At the r²SCAN level, Yb2MgMnCo4Ni (space group Imma) shows a cell volume (Z = 4) of 537.5 Å³.

At the r²SCAN level, BaAs3 (space group C2/m) shows a cell volume of 448.8 Å³ and a number of formula units Z of 4.

At the MACE-MPA-0 (machine-learned potential) level, Cu2ZnSnO4 (space group I-4) shows a cell volume (16 atoms) of 211.9 Å³.

At the HSE06 level, Pt (space group Fm-3m) shows a cell volume of 60.88 Å³ and a number of atoms in the cell of 4.

At the HSE06 level, YScO2 (space group R-3m) shows a cell volume (hexagonal axes) of 199.7 Å³ and a number of atoms in the cell of 12.

According to r²SCAN, tetragonal KMn2SbSe (space group I4mm, #107) has a cell volume (Z = 2) of 268.2 Å³ and a volume per atom of 26.82 Å³.

According to PBE+U, hexagonal Ti4TeO3 (space group P-6m2, #187) has a cell volume (8 atoms) of 102.9 Å³.

At the SevenNet-0 (machine-learned potential) level, GeScSbSe2Te2 (space group I-4m2) shows a cell volume of 401.9 Å³, a number of atoms in the cell of 14 and a volume per atom of 28.71 Å³.

At the PET-OMat-S (machine-learned potential) level, tetragonal CdSbAlS4 (space group I-4, #82) shows a cell volume (Z = 2) of 368.7 Å³ and a volume per atom of 26.33 Å³.

At the PBEsol level, monoclinic yttrium scandium nitride (Y2Sc3N5) (space group C2/m, #12) shows a cell volume of 249.4 Å³, a number of formula units Z of 2 and a volume per atom of 12.47 Å³.

According to r²SCAN, MnTi4N5 (space group I4/mmm) has a cell volume (20 atoms) of 189.6 Å³.

According to PBE, tetragonal ZrRh4Al8 intermetallic (space group I4/mmm, #139) has a cell volume of 401.4 Å³, a number of formula units Z of 2 and a volume per atom of 15.44 Å³.